Yb (P63/mmc)
functional: DFT-r2SCAN
per-atom electron population of the occupied Yb(5d) states: 1.5
occupied Yb 5d band center relative to the Fermi level: -1.19 eV
per-atom electron population of the occupied Yb(4f) states: 13.8
occupied Yb 4f band center relative to the Fermi level: -0.37 eV

BaB4O6F2 (P2_1/c, No. 14)
functional: DFT-r2SCAN
average Bader volume of Ba: 23.8 Å³
average Bader volume of B: 1.3 Å³
average Bader volume of O: 14.4 Å³
average Bader volume of F: 14.6 Å³

MgZrTi (P4/nmm, No. 129)
functional: DFT-r2SCAN
DOS(EF): 0.98 per eV per atom

Ba3Si4H2 (C2/c, No. 15), (110)-oriented surface
functional: DFT-r2SCAN
surface energy σ: 0.33 J/m²

K7BaY2B15O30 (R32, No. 155)
functional: r2SCAN shifted to the HSE06 gap
no(589 nm): 1.55
refractive index along the c axis at 589 nm: 1.56

GeSiC (Imm2, No. 44)
functional: PET-OMAD-S (machine-learned potential)
remark: without LO-TO splitting
highest optical phonon frequency at Γ: 693 cm-1

a-WO3, niobium on the tungsten site, averaged over sites, EF = E_VBM, chemical potentials from bcc Nb and bcc W
functional: DFT-r2SCAN
remark: the same calculation in HSE06 failed its lab check; a learned potential made the glass
formation energy in charge state 0: 0.27 eV
formation energy in charge state -1: 0.76 eV
formation energy in charge state -2: 3.45 eV
formation energy in charge state -3: 6.34 eV

Y4IrCl5 (C2/m, No. 12)
functional: r2SCAN+rVV10
ρλ along the worst axis: 187 ×10⁻¹⁶ Ω m²
degree of spin polarization of the current: -3 %

BaYGe4N7 (P6_3mc, No. 186)
functional: r2SCAN+SOC
r²SCAN bandgap including SOC: 1.98 eV

BaPuCl4 (C2/c, No. 15)
functional: r2SCAN+rVV10
effective mass of holes in the c direction: 16 m_e

V2Ni2PtPd (Pmm2, No. 25)
functional: DFT-PBEsol
lowest Γ-point phonon frequency excluding acoustic modes (imaginary reported as negative): 80.23 cm-1

Hg2SbBr (Pmma)
functional: r2SCAN+rVV10
principal EFG component Vzz at the Sb site: 8.23 ×10²¹ V/m²
antimony electric field gradient (EFG) asymmetry parameter: 0.65
magnitude of CQ(Sb): 108 MHz
highest zero-field quadrupole resonance frequency of the Sb nuclei: 30.3 MHz
principal EFG component Vzz at the Br site: 17.8 ×10²¹ V/m²
bromine electric field gradient (EFG) asymmetry parameter: 0.02

Na2Ga2GeS6 (Fdd2, No. 43), electrons as charge carriers
functional: HSE06+SOC
Seebeck coefficient at 300 K and a carrier concentration of 1e+18 cm⁻³: -351 uV/K
Seebeck coefficient at 300 K and a carrier concentration of 1e+19 cm⁻³: -168 uV/K
Seebeck coefficient at 300 K and a carrier concentration of 1e+20 cm⁻³: -74 uV/K
Seebeck coefficient at 300 K and a carrier concentration of 1e+21 cm⁻³: -21 uV/K

RbCd2F5 (Immm, No. 71)
functional: DFT-r2SCAN
calculated min. direct gap: 4.44 eV

α-WCl6, under 4.5 GPa pressure
functional: r2SCAN+D3(BJ)
remark: doubtful
CBM effective mass: 1.03 m_e

AlTiBO5 (P-1, No. 2)
functional: r2SCAN+U, harmonic
mean phonon wavenumber at the r²SCAN+U level: 517 cm-1
zero-point energy (r2SCAN+U): 96.1 meV/atom
r2SCAN+U wavenumber of the highest phonon mode: 1090 cm-1

3C-GaP, cadmium on the gallium site neighboring a vacant gallium site
functional: DFT-HSE06
remark: Cd_Ga–v_Ga(0) can rearrange into a lower defect; the host may rearrange around Cd_Ga–v_Ga(0); Cd_Ga–v_Ga can rearrange into a lower defect
metastable trap level Et − Ev (0/-1): 1.45 eV
metastable trap depth Ec − Et (0/-1): 0.79 eV

La3MgAlS7 (P6_3, No. 173), vacant sulfur site, 6c site (0.1, 0.58, 0.27)
functional: DFT-HSE06
trap level Et − Ev (+2/0): 2.25 eV
trap depth Ec − Et (+2/0): 1.12 eV
trap level Et − Ev (0/-1): 3.36 eV
trap depth Ec − Et (0/-1): 0.01 eV

Y2TeSe2 (Immm, No. 71), fluorine on the selenium site
functional: DFT-HSE06
trap level Et − Ev (+1/0): 2.11 eV
trap depth Ec − Et (+1/0): 0.03 eV

Dy/Cd2SeTe(001) Schottky contact
functional: DFT-r2SCAN
interfacial energy: -2.85 J/m²

GaAlP2S8 (P222, No. 16)
functional: r2SCAN and r2SCAN+rVV10
remark: signs depend on the cell's orientation
r52^ion: 0.15 pm/V
r41^ion: 0.00 pm/V
r63^ion: -0.17 pm/V

SrLa2Sn9 (P4/mmm)
functional: DFT-r2SCAN
shear modulus: 27.7 GPa
Young's modulus of elasticity: 71.0 GPa
ν: 0.28
density: 7.12 g/cm³
bulk modulus: 54.6 GPa
universal anisotropy: 0.36

V6SnGe (Pm-3, No. 200)
functional: DFT-r2SCAN
density: 7.26 g/cm³

Ba5CaSi12 (C2/m, No. 12), dopants far apart
functional: DFT-HSE06
DOS within ~0.4 eV of EF: 0.451 states/eV per atom

Sc4RhIn12 (Im-3m, No. 229)
functional: DFT-r2SCAN
Drude plasma energy ħΩ_p: 3.38 eV
root-mean-square Fermi velocity: 5.76 ×10⁵ m/s
ρλ: 26.0 ×10⁻¹⁶ Ω m²

RhPdNiAl (F-43m, No. 216), neutral nickel-on-palladium antisite, 32-atom supercell, referenced to the pure elements
functional: OFR2
remark: doubtful: it includes the strain energy of another functional's geometry
defect formation energy: 0.51 eV

Hg0.25Zn0.75Se0.75Te0.25/Hg0.5Zn0.375Mg0.125S0.6875Te0.3125 on InP(001)
functional: HSE06+SOC
conduction band offset (Hg0.5Zn0.375Mg0.125S0.6875Te0.3125 relative to Hg0.25Zn0.75Se0.75Te0.25): -0.330 eV
valence band offset (Hg0.25Zn0.75Se0.75Te0.25 relative to Hg0.5Zn0.375Mg0.125S0.6875Te0.3125): 0.049 eV
calculated band gap of Hg0.25Zn0.75Se0.75Te0.25: 1.199 eV
calculated band gap of Hg0.5Zn0.375Mg0.125S0.6875Te0.3125: 0.918 eV

LiIrSn4 (Fmmm, No. 69), silver on the lithium site, 1 in every 4 substituted
functional: DFT-PBEsol
DOS within ~0.4 eV of EF: 0.257 states/eV per atom

Sr6TiMnSn2O14 (Amm2, No. 38)
functional: DFT-r2SCAN
orientationally averaged effective hole mass (harmonic average): 1.490 m_e
max. atomic spin moment ms: 2.603 μB

Fd-3m Si(100)/Fm-3m PbS(100) junction
functional: r2SCAN+rVV10 with HSE06 band edges
valence band offset (Si relative to PbS): -0.22 eV

LiNbxTa1−xO3 (x = 0.875) (R3c, No. 161), disordered solid solution
functional: DFT-r2SCAN
mean atomic volume: 10.6 Å³ per atom

Cd2GeO4 (C2/m, No. 12), lattice parameters set to Cd2SnO4 values
functional: SevenNet-l3i5+D3(BJ) (machine-learned potential)
lowest Γ-point phonon frequency excluding acoustic modes (imaginary reported as negative): -94.19 cm-1